Calculations on the Al-Ba pair (Al$_{\mathrm{Hf}}$–Ba$_{\mathrm{Hf}}$) in monoclinic HfO$_2$ with hybrid DFT (HSE06) (remark: the host may rearrange around Al_Hf–Ba_Hf(0)) yield a total magnetization for charge state q = 0 of 1 μ_B.